Computed values

Compound	Space group	Functional	Electronic heat capacity coefficient γ [mJ/(mol K²)]
Nb1 Si6 Ta1 V1	P2, no. 3	PBEsol+DMFT	11.079